Q: What does DFT (PBEsol) give for UCu₂Ge₂ in No. 139 (remark: other calculations of this phase find no net moment)?
A: The magnetic moment per formula unit is 2.51 μB.